We ran r2SCAN on monoclinic Rb2KInF6 and found that its static εr is 6.7.
When TiO2 (101) (I41/amd) on top of orthorhombic Rb2S3 (100) is calculated with r2SCAN+rVV10 with HSE06 band edges, the band offset VBM(film) − VBM(substrate) is -2.96 eV and the band offset CBM(film) − CBM(substrate) is -1.77 eV.